At the DFT (r2SCAN) level, the 197Au Mössbauer parameters of Pd5AuSe8 (F-43m) shows a quadrupole splitting (Au) of 0.00 mm/s.